Computed values

| crystal | symmetry | theory | result |
|---|---|---|---|
| Hf<sub>5</sub>N<sub>5</sub>O<sub>2</sub> | #12 | rSCAN | volume of the conventional unit cell (Z = 2) 274.8 Å³ |
| Cd<sub>8</sub>Al | #139 | HSE06 | conventional cell volume (Z = 2) 392.1 Å³; volume per atom 21.79 Å³ |
| K<sub>2</sub>TaNbO<sub>6</sub> | #6 | PET-OMat-S (machine-learned potential) | cell volume 133.8 Å³; number of atoms in the cell 10 |
| Mg<sub>2</sub>STe | #160 | r2SCAN+SOC | volume of the unit cell (hexagonal axes, 24 atoms) 669.0 Å³ |
| Hf<sub>6</sub>Hg<sub>4</sub>Bi<sub>2</sub>N<sub>3</sub> | #12 | r2SCAN | volume of the conventional unit cell (30 atoms) 564.9 Å³; volume per atom 18.83 Å³ |
| Sn<sub>4</sub>CdTe<sub>5</sub> | #79 | PET-OMAD-S (machine-learned potential) | cell volume (Z = 2) 601.6 Å³ |
| Sc<sub>3</sub>C | #166 | MACE-MPA-0 (machine-learned potential) | volume of the unit cell (hexagonal axes) 238.2 Å³; number of formula units Z 3; volume per atom 19.85 Å³ |
| CsK<sub>2</sub>Rb<sub>2</sub>F<sub>5</sub> | #12 | r2SCAN | unit cell volume 437.1 Å³; number of atoms in the cell 20 |